{"formula": "LaCrFe11", "sg": "Imm2", "xc": "DFT (r2SCAN)", "La 5d contribution to N(E_F) in states per eV per La atom": 0.43, "La 4f contribution to N(E_F) in states per eV per La atom": 0.055, "Cr 3d contribution to N(E_F) in states per eV per Cr atom": 0.48, "Fe 3d contribution to N(E_F) in states per eV per Fe atom": 0.52}
{"formula": "HoRhIn5", "sg": "P4/mmm", "xc": "DFT (r2SCAN)", "Ho 5d contribution to N(E_F) in states per eV per Ho atom": 0.39, "Rh 4d contribution to N(E_F) in states per eV per Rh atom": 0.33, "In 5s contribution to N(E_F) in states per eV per In atom": 0.044, "In 5p contribution to N(E_F) in states per eV per In atom": 0.20}
{"formula": "TiMo2B2", "sg": "P4/mbm", "xc": "DFT (r2SCAN)", "Ti 3d contribution to N(E_F) in states per eV per Ti atom": 0.38, "Mo 4d contribution to N(E_F) in states per eV per Mo atom": 0.29, "B 2p contribution to N(E_F) in states per eV per B atom": 0.040}
{"formula": "Nb3MnIr4", "sg": "Pmma", "xc": "DFT (r2SCAN)", "Nb 4d contribution to N(E_F) in states per eV per Nb atom": 0.78, "Mn 3d contribution to N(E_F) in states per eV per Mn atom": 0.41, "Ir 5d contribution to N(E_F) in states per eV per Ir atom": 0.43}